Simulation summary

compound; theory; remark; n-type Schottky barrier [eV]; p-type Schottky barrier [eV]; expt.
CdSe (10-10) [P6_3mc] contacted by Pd (111) [Fm-3m]; r²SCAN+rVV10 with HSE06 band edges; this method failed a lab check: a barrier's change between two metals on one substrate; 0.357; 1.10; Pd on CdSe: Schottky barrier for electrons 0.42 eV (n-type)
InAs (110) with a Be overlayer; r²SCAN with HSE06 band edges; "this method failed a lab check: a barrier's change between two contacts on one III–V crystal; this method failed a lab check: a barrier's change between two nitrides or other such compounds on Si or Ge"; -0.743; 0.992; -